r2SCAN meta-GGA predicts that the ZrVAl(001) surface (#74) (Zr-terminated, with 2 Al beneath) has an E_vac − EF of 3.48 eV. r2SCAN meta-GGA gives the MnFeCo(100) surface (#63) an E_vac − EF of 4.70 eV. r2SCAN meta-GGA gives the SrPd2GaSn(100) surface (#129) (slab thickness = 6.9 Å) an E_vac − EF of 3.61 eV. r2SCAN meta-GGA gives the LaAlSi2(10-12) surface (#164) (Al-terminated, with LaSi2 beneath) an E_vac − EF of 3.47 eV. r2SCAN meta-GGA gives the (110) surface of Pd3Ga7 (Im-3m) (ending in half a plane of Ga over Pd) an E_vac − EF of 4.27 eV. r2SCAN meta-GGA gives the (110) surface of Co3CuAl4 (P4/mmm) (6.0 Å film) an E_vac − EF of 4.82 eV. r2SCAN meta-GGA predicts that the EuCuIn4(010) surface (#63) (terminated by 2 In, with In beneath) has an E_vac − EF of 4.09 eV. r2SCAN meta-GGA predicts that the TbNi2P2(116) surface (#139) (without spin polarization) has an E_vac − EF of 3.82 eV. r2SCAN meta-GGA predicts that the (110) surface of Mn2Cu (Immm) has an E_vac − EF of 4.58 eV. r2SCAN meta-GGA gives the Ta4AlGeC2(10-11) surface (#187) (terminated by half a plane of C, with Al beneath) an E_vac − EF of 4.25 eV. r2SCAN meta-GGA predicts that the (10-11) surface of Sc3Rh4Zn (R-3m) (ending in Zn over Rh) has an E_vac − EF of 3.98 eV. AM05 gives the Ba4Sr4Ca5(100) surface (#87) (slab thickness = 7.4 Å) an E_vac − EF of 0.60 eV. r2SCAN+rVV10 gives the LaAuBi2(100) surface (#129) (LaAuBi2-terminated, with LaAuBi2 beneath) an E_vac − EF of 3.68 eV. r2SCAN meta-GGA predicts that the (210) surface of SrPtIn (Pnma) has an E_vac − EF of 3.21 eV. r2SCAN meta-GGA gives the Zr6CoAs2(0001) surface (#189) (Zr3Co-terminated, with Zr3As2 beneath) an E_vac − EF of 3.57 eV. r2SCAN meta-GGA gives the bcc molybdenum(411) surface an E_vac − EF of 3.80 eV. As measured, Mo (Im-3m) has a work function of 4.6 eV (approximate value). r2SCAN+SOC gives the PtZnIn(110) surface (#216) (slab thickness = 6.5 Å) an E_vac − EF of 4.31 eV. r2SCAN meta-GGA predicts that the HoRu2B2(010) surface (#70) has an E_vac − EF of 4.15 eV. DFT (PBEsol) gives the Cr4Tc2NiAl2B6(111) surface (#65) (without spin polarization) an E_vac − EF of 4.95 eV. r2SCAN meta-GGA predicts that the MgTi3Zn4(001) surface (#47) (TiZn-terminated, with TiZn and TiZn beneath) has an E_vac − EF of 3.93 eV. r2SCAN meta-GGA gives the Pr5Eu(131) surface (#65) an E_vac − EF of 3.22 eV. r2SCAN meta-GGA predicts that the (103) surface of PrRh2Ge2 (I4/mmm) (ending in Rh over Ge) has an E_vac − EF of 4.09 eV. r2SCAN meta-GGA gives the D019 MoCo3(0001) surface (MoCo3-terminated, with MoCo3 beneath) an E_vac − EF of 4.90 eV. DFT-LDA gives the (001) surface of NbPtSi (Pnma) (11.0 Å film) an E_vac − EF of 4.51 eV. r2SCAN meta-GGA gives the (101) surface of Cu2FeSnSe4 (I-42m) (ending in Sn over Se) an E_vac − EF of 4.44 eV. r2SCAN+D4 gives the Sb2As2Te3(10-17) surface (#166) an E_vac − EF of 4.43 eV. r2SCAN meta-GGA gives the (100) surface of Ti2Sn3 (Cmce) (ending in TiSn over TiSn2) an E_vac − EF of 3.99 eV. r2SCAN meta-GGA gives the (100) surface of Sr2MgGa7 (P-4m2) (ending in SrMgGa3 over SrGa4) an E_vac − EF of 3.69 eV. r2SCAN meta-GGA predicts that the Ti2Rh6B(110) surface (#225) (terminated by 2 Rh, with Ti2Rh2B beneath) has an E_vac − EF of 4.32 eV. r2SCAN meta-GGA predicts that the Fe2AlB2 MAB phase(001) surface (terminated by 2 Fe, with AlB2 beneath) has an E_vac − EF of 4.14 eV. r2SCAN meta-GGA predicts that the Heusler Pd2MnAl(111) surface (#225) (Pd-terminated, with Al beneath) has an E_vac − EF of 4.43 eV. r2SCAN meta-GGA predicts that the HfRh4Zn3(101) surface (#123) (terminated by half a plane of Rh, with 2 Zn beneath) has an E_vac − EF of 4.63 eV.